{"compound": "huntite-type neodymium gallium borate", "system": "H(i)", "method": "r2SCAN with HSE06 band edges", "remark": "4f levels left out", "(+1/-1) defect level above the top of the valence band [eV]": 4.18, "(+1/-1) defect level below the bottom of the conduction band [eV]": 2.46}